Simulation summary

antifluorite magnesium methanide, Al$_{C}$ center by r2SCAN with HSE06 band edges → number of unpaired electrons per defect of charge +2 3, number of unpaired electrons per defect of charge +1 2, number of unpaired electrons per defect of charge 0 1, number of unpaired electrons per defect of charge -1 0.00
Al$_{5}$ReMn$_{2}$ [Amm2] by DFT-PBEsol → density ρ 6.487 g/cm3, average nearest-neighbor distance ⟨d$_{NN}$⟩ 2.633 Å, unit cell dimension a 5.380 Å, length of lattice vector b 5.383 Å, lattice parameter c 15.24 Å, mean Re-site bond distance (CN = 12) 2.694 Å
PtC10N2H8Cl4 [P-1] by r2SCAN+rVV10 → energy above hull (E$_{hull}$) 276 meV per atom, atomisation energy per atom 4.82 eV per atom, density ρ 2.50 g/cm3, formation energy with SOC -0.148 eV per atom
Mn$_{4}$Tm$_{3}$CaSi$_{4}$ [P4mm] by DFT-r2SCAN → B$_{0}$ 80 GPa
TaRh [P21/m] by AM05 → density of states within about 0.2 eV of the Fermi energy 0.660 states/eV per atom, average band velocity magnitude at E$_{F}$ 4.681 10⁵ m/s
C$_{22}$H$_{24}$O$_{16}$Sm$_{2}$ [P$\bar{1}$] by r2SCAN+rVV10 (remark: 4f levels left out) → energy above hull (E$_{hull}$) 113 meV per atom, density ρ 2.26 g/cm3
HfCs$_{4}$Se$_{4}$ [I$\bar{4}$2m] by r2SCAN+rVV10 shifted to the HSE06 gap → ordinary refractive index at 589 nm 2.06, c-axis refractive index at 589 nm 2.07
ZnCuPt$_{2}$ [I4/mmm] by DFT-PBEsol → intrinsic resistivity at 300 K 3.8 μΩ cm
AcUHfO6 [P-31c] by r2SCAN+U shifted to the HSE06 gap → static refractive index n(0) 1.96, clamped-ion dielectric permittivity ε(∞) 3.83, n at 589 nm 1.99, birefringence in the long-wavelength limit 0.119, Δn(589 nm) 0.129, V-number 39
Mo$_{3}$Ta [Immm] by DFT-r2SCAN → density ρ 12.05 g/cm3, energy relative to competing phases 10 meV per atom, atomisation energy per atom 6.34 eV per atom, N(E$_{F}$) 0.43 per eV per atom
ScHf5 [P-62m] by DFT-r2SCAN → electron population outside the atomic regions per formula unit 0.05
MnAgO$_{2}$ [C2/m], temperature: 600 K by r2SCAN+U → third-order force as a percentage of the second-order force for classical thermal displacements 25, Γ$_{4ph}$ as a percentage of Γ$_{total}$ for heat-carrying phonons 21, percentage of lattice thermal conductivity from wave-like tunnelling 2